At the DFT-PBEsol level, Cd2HgZnS3Se in Pm shows a formation energy of -0.54 eV atom⁻¹.
At the r2SCAN+U level, orthorhombic Y3CoO6 in Cmc21, no. 36 shows a formation energy of -3.25 eV atom⁻¹.